Computed values

AgCuCdSiTe4 (I-4, #82) was studied in AMSET without the carriers' screening of phonons (r2SCAN's bands fitted to HSE06's, with spin-orbit coupling), where its μp at 600 K from AMSET equals 62 cm2/V·s, its p-type PF_max (AMSET, 600 K) equals 19.9 μW/(cm K²), its Seebeck coefficient calculated with AMSET at 600 K and a hole concentration of 10¹⁹ cm⁻³ equals 354 uV/K, its dimensionless figure of merit at 600 K, optimized over hole concentration, for an assumed phonon thermal conductivity equals 0.74, its AMSET hole mobility along the second-best axis at 600 K equals 58 cm2/V·s and its polar optical phonon scattering rate of holes in the pure crystal at 600 K equals 51.7 per ps.
Bi2Se3 (Pnma, #62) was studied in AMSET without the carriers' screening of phonons (r2SCAN's bands fitted to HSE06's, with spin-orbit coupling), where its μp at 600 K from AMSET equals 4 cm2/V·s, its p-type PF_max (AMSET, 600 K) equals 7.7 μW/(cm K²), its Seebeck coefficient calculated with AMSET at 600 K and a hole concentration of 10¹⁹ cm⁻³ equals 487 uV/K, its dimensionless figure of merit at 600 K, optimized over hole concentration, for an assumed phonon thermal conductivity equals 0.35, its AMSET hole mobility along the second-best axis at 600 K equals 4 cm2/V·s and its polar optical phonon scattering rate of holes in the pure crystal at 600 K equals 328.3 per ps.